First-principles data

r²SCAN+rVV10 predicts that Tb2MgNi2 (P4/mbm) has a bulk modulus of 76 GPa. HSE06 hybrid DFT gives trigonal Cs3BaMn2Br9 (P-3m1) a sizes of the largest moments within atomic spheres (Mn) of 4.53 μB. LC-ωPBE gives S (C2/c) a computed band gap of 7.96 eV. In experiments on S (native sulfur, Fddd), the band gap is 2.6 eV (approximate). OFR2 predicts that Bi substituting for Si in Y5Si3 (P63/mcm) (1 in 12) has a density of states within about 0.4 eV of the Fermi level of 0.628 states/eV per atom. r2SCAN meta-GGA predicts that monoclinic BaPdSi (P2_1/c) has a quadrupole coupling size (Pd) of 188 MHz, a highest NQR line (Pd) of 54.0 MHz, a field gradient Vzz (Si) of -3.11 ×10²¹ V/m² and a field gradient's asymmetry (Si) of 0.86. HSE06 with spin–orbit coupling predicts that Si0.375Ge0.625/Si0.5Ge0.5 on Si0.5Ge0.5(001) has an electron barrier from the first layer into the second of -0.102 eV, a hole barrier from the first layer into the second of 0.134 eV, a computed first layer's gap of 0.936 eV and a computed second layer's gap of 0.968 eV. r²SCAN+rVV10 gives Cu3TaTe3S (R3m) (at 600 K) a frequency below which heat is carried in 100 nm grains (50%) of 41 cm-1 and a frequency below which heat is carried in 100 nm grains (90%) of 62 cm-1. EAM (force field) gives AgNi7 (P4/mmm) a lowest optical phonon at the zone centre (negative if imaginary) of 62.18 cm⁻¹.